According to HSE, Na2ZrGe2O7 [P-1] has a magnetic moment of 0.00 μB per formula unit.
At the r²SCAN level, tetragonal BaFe2As2 [I4/mmm] shows a magnetic moment of 0.00 μB per formula unit.
At the r²SCAN+rVV10 level, NaTaSe2 [P63/mmc] shows a magnetic moment of 0.00 μB per formula unit.
At the r²SCAN+rVV10 level, MgIrAs [Pnma] shows a magnetic moment of 0.00 μB per formula unit.